compound & symmetry & case & functional & min. optical phonon freq. at Γ (imag. as negative) [cm^-1] \\
\hline
BaPdZn$_{2}$ & R$\bar{3}$m & biaxially strained by +2.4% in the (0001) plane & PET-OMAD-S (machine-learned potential) & 57.32 \\